{"compound": "Na₂ScCl₅", "space_group": "P4/mmm, no. 123", "method": "PBEsol", "cell volume V [Å³]": 228.6, "number of formula units Z": 1}
{"compound": "PNbS₄", "space_group": "I-4, no. 82", "method": "r2SCAN", "cell volume V [Å³]": 310.0, "number of atoms in the cell": 12, "volume per atom [Å³]": 25.84}
{"compound": "KCo₂F₆", "space_group": "Imma, no. 74", "method": "r2SCAN+U", "cell volume V (Z = 4) [Å³]": 538.9, "volume per atom [Å³]": 14.97}
{"compound": "AuCu3-type LaPd₃", "method": "AM05", "cell volume V (Z = 1) [Å³]": 71.28, "volume per atom [Å³]": 17.82}
{"compound": "CsIrSe₂", "space_group": "P6₃/mmc, no. 194", "method": "optB88-vdW", "cell volume V (8 atoms) [Å³]": 209.8}
{"compound": "C₁₀H₂Cl₂O₂S₂", "space_group": "P2₁/c, no. 14", "method": "PET-OMat-S+D3(BJ) (machine-learned potential)", "cell volume V (72 atoms) [Å³]": 994.4, "volume per atom [Å³]": 13.81}
{"compound": "LiZnPS4", "space_group": "I41", "method": "r2SCAN", "cell volume V (28 atoms) [Å³]": 600.3, "volume per atom [Å³]": 21.44}
{"compound": "Cu₃Ag", "space_group": "C2/m, no. 12", "method": "r2SCAN", "cell volume V [Å³]": 207.0, "number of formula units Z": 4}
{"compound": "CaMgPb", "space_group": "Pnma, no. 62", "method": "PBE", "cell volume V [Å³]": 341.0, "number of formula units Z": 4}
{"compound": "Hf5Hg2B8", "space_group": "P-3m1", "method": "r2SCAN", "cell volume V (Z = 1) [Å³]": 182.0, "volume per atom [Å³]": 12.13}
{"compound": "Al2AsSb", "space_group": "Pmm2", "method": "PBEsol", "cell volume V [Å³]": 81.24, "number of formula units Z": 1}
{"compound": "NaLa₂TlSeS₃", "space_group": "Pm, no. 6", "method": "PET-OMat-S (machine-learned potential)", "cell volume V (Z = 1) [Å³]": 231.7}
{"compound": "ScBS3", "space_group": "R-3c", "method": "r2SCAN", "cell volume V (hexagonal axes, 30 atoms) [Å³]": 577.0}
{"compound": "HfIrCoAl", "space_group": "F-43m", "method": "PBEsol", "cell volume V (16 atoms) [Å³]": 232.4, "volume per atom [Å³]": 14.52}
{"compound": "Ag4SeO5", "space_group": "I4/m", "method": "SG4", "cell volume V [Å³]": 247.6, "number of atoms in the cell": 20}
{"compound": "Cs₂NaFeClF₅", "space_group": "I4mm, no. 107", "method": "PET-OMat-S+D3(BJ) (machine-learned potential)", "cell volume V [Å³]": 386.0, "number of atoms in the cell": 20}